Calculations on BaTeBr₆ (R-3) with r2SCAN, harmonic yield a lowest optical phonon at Γ (negative if imaginary) by r2SCAN of -14 cm⁻¹, a highest phonon at Γ without the LO shift by r2SCAN of 176 cm⁻¹, a lowest phonon among the waves that double the cell (negative if imaginary) by r2SCAN of -25 cm⁻¹, a most imaginary phonon (negative, or 0 if there is none) by r2SCAN of -25 cm⁻¹ and a top of the phonon spectrum by r2SCAN of 216 cm⁻¹.